{"formula": "K₂Ni(C₄O₂S₂)₂·2H₂O", "sg": "P2₁/c", "xc": "r²SCAN+rVV10", "unit cell volume (50 atoms) [Å³]": 719.5}
{"formula": "Al5P4As", "sg": "Imm2", "xc": "PET-MAD-S 1.6 (machine-learned potential)", "unit cell volume (20 atoms) [Å³]": 419.6}
{"formula": "As1 Na3 Sb2 Sr3", "sg": "P6̄2m", "xc": "PET-OMat-S (machine-learned potential)", "unit cell volume (9 atoms) [Å³]": 278.6}
{"formula": "CuPt-ordered InGaSb2", "sg": "R3m", "xc": "MACE-MPA-0 (machine-learned potential)", "unit cell volume (hexagonal axes) [Å³]": 395.6, "number of formula units Z": 3}
{"formula": "Ga5 U3", "sg": "Cmcm", "xc": "r2SCAN meta-GGA", "unit cell volume [Å³]": 684.8, "number of formula units Z": 4}
{"formula": "Al1 Ge1 K2 Na1 S5", "sg": "P1", "xc": "r2SCAN meta-GGA", "unit cell volume (20 atoms) [Å³]": 597.8}
{"formula": "Cs1 Ho1 Se2", "sg": "R3̄m", "xc": "PET-OMat-S+D3(BJ) (machine-learned potential)", "unit cell volume (hexagonal axes) [Å³]": 376.9, "number of atoms in the cell": 12, "volume per atom [Å³]": 31.41}
{"formula": "LuScPtZn", "sg": "P4/nmm", "xc": "r2SCAN meta-GGA", "unit cell volume (Z = 2) [Å³]": 152.2}
{"formula": "Sb1 Tb1 Zr1", "sg": "I4/mmm", "xc": "r²SCAN+rVV10", "unit cell volume [Å³]": 301.6, "number of atoms in the cell": 12}
{"formula": "Al4 Co1 Cu6 Ni1", "sg": "C2/m", "xc": "PET-OMat-S (machine-learned potential)", "unit cell volume [Å³]": 306.9, "number of atoms in the cell": 24, "volume per atom [Å³]": 12.79}
{"formula": "hcp Sr", "sg": "P63/mmc", "xc": "DFT (PBE)", "unit cell volume (2 atoms) [Å³]": 110.7, "volume per atom [Å³]": 55.33}
{"formula": "Ir3 Ni2 Pd1 Sc6", "sg": "Cmmm", "xc": "HSE06 hybrid DFT", "unit cell volume (Z = 2) [Å³]": 396.5, "volume per atom [Å³]": 16.52}
{"formula": "Cu2 Ge1 Mg1 O4", "sg": "P2/m", "xc": "HSE06 hybrid DFT", "unit cell volume (Z = 1) [Å³]": 87.52}
{"formula": "CdZn2S3", "sg": "Imm2", "xc": "DFT (PBEsol)", "unit cell volume (Z = 2) [Å³]": 250.5, "volume per atom [Å³]": 20.88}
{"formula": "C4 Sn3 Ti1", "sg": "P3m1", "xc": "rSCAN", "unit cell volume [Å³]": 122.9, "number of formula units Z": 1}
{"formula": "ScNbN2", "sg": "R-3m", "xc": "r2SCAN meta-GGA", "unit cell volume (hexagonal axes, 12 atoms) [Å³]": 130.7}
{"formula": "Ag1 K1 S4 Sc2", "sg": "R3m", "xc": "r2SCAN meta-GGA", "unit cell volume (hexagonal axes, 24 atoms) [Å³]": 526.8, "volume per atom [Å³]": 21.95}
{"formula": "Cu1 O8 Sr4", "sg": "Cc", "xc": "r²SCAN+U+rVV10", "unit cell volume [Å³]": 729.6, "number of atoms in the cell": 52}
{"formula": "Bi1 Sb1 Ta2 Ti2", "sg": "I4mm", "xc": "r2SCAN meta-GGA", "unit cell volume (12 atoms) [Å³]": 250.3, "volume per atom [Å³]": 20.86}
{"formula": "Cu3Au-type Pt₃Sn", "xc": "PET-OMAD-S (machine-learned potential)", "unit cell volume (Z = 1) [Å³]": 64.17, "volume per atom [Å³]": 16.04}
{"formula": "Ba1 Li1 O4 P1", "sg": "P31c", "xc": "r2SCAN meta-GGA", "unit cell volume (14 atoms) [Å³]": 197.1}
{"formula": "Cu1 I6 K2 Lu1", "sg": "Fm3̄m", "xc": "DFT (PBE)", "unit cell volume [Å³]": 1613, "number of atoms in the cell": 40, "volume per atom [Å³]": 40.33}
{"formula": "Cs5RbAu4I2", "sg": "C2/m", "xc": "DFT (PBEsol)", "unit cell volume (24 atoms) [Å³]": 1147}
{"formula": "Ag2Al2S3O", "sg": "Pc", "xc": "DFT-LDA", "unit cell volume [Å³]": 286.9, "number of atoms in the cell": 16}